First-principles data

## CaFeO$_6$Sb$_2$ in R3
PBEsol+SOC results
remark: another spin order may be lower
magnetic moment: 4.00 μB per formula unit

## As$_8$Ca$_4$Cu$_5$MnNi$_2$ in I$\bar{4}$2m
GGA-PBEsol results
remark: another spin order may be lower
net moment: 2.53 μB per formula unit

## In$_2$SnTe$_2$ in R$\bar{3}$m
r²SCAN+rVV10 results
net moment per formula unit: 0.00 μB

## P$_5$Sb in P2/m
r²SCAN+rVV10 results
total magnetic moment per formula unit: 0.00 μB

## N$_2$NaW in P6$_3$/mmc
r²SCAN results
remark: the magnetic order is undecided
magnetic moment: 0.00 μB/formula unit

## At$_5$GaMg in P$\bar{1}$
r²SCAN+rVV10 results
total spin moment per formula unit: 0.00 μB

## BaInPd in P2$_1$3
r²SCAN results
magnetic moment: 0.00 μB per formula unit

## CdCu$_2$O$_4$Sn in C2
rev-vdW-DF2 results
total spin moment: 0.00 μB/formula unit

## alpha-Al2O3 in R-3c
HSE06 results
net moment: 0.00 μB/formula unit

## In$_4$LiTi in Pmmm
r²SCAN results
net magnetic moment: 0.00 μB per formula unit

## Pd$_4$Zr$_3$ in R$\bar{3}$
r²SCAN+rVV10 results
total spin moment per formula unit: 0.00 μB

## Cr$_2$FeO$_8$ in C2/m
r²SCAN+U results
net moment per formula unit: 0.00 μB

## Fe$_5$Ga in Cmmm
r²SCAN results
net magnetic moment: 13.12 μB per formula unit

## BaO$_4$Sr$_3$ in Cmmm
r²SCAN results
net magnetic moment per formula unit: 0.00 μB

## Au$_2$O$_4$Pb in I4$_1$/a
r²SCAN results
magnetic moment: 0.00 μB per formula unit

## SiO$_2$ (silica) in I$\bar{4}$2d
r²SCAN+rVV10 results
net magnetic moment: 0.00 μB per formula unit

## O$_{11}$Sb$_4$Sr in P6$_3$22
r²SCAN results
net moment: 0.00 μB/formula unit

## O$_{12}$Sc$_6$U in R$\bar{3}$
r²SCAN results
total spin moment per formula unit: 0.00 μB

## Co$_3$OsSb$_{12}$ in R$\bar{3}$
r²SCAN results
net moment: 0.00 μB per formula unit

## Nb4MnFe3 in Im-3m
GGA-PBEsol results
remark: another spin order may be lower
magnetic moment: 2.82 μB per formula unit

## Sr3NiO5 in P21/m
r²SCAN+U results
net moment per formula unit: 0.00 μB

## RbBa2As5 in Cmc21
r²SCAN+rVV10 results
magnetic moment: 0.00 μB/formula unit

## Re$_4$Ti$_5$Zn in P4/mmm
r²SCAN results
magnetic moment per formula unit: 0.00 μB

## BeSiTi in P$\bar{6}$m2
r²SCAN results
magnetic moment per formula unit: 0.00 μB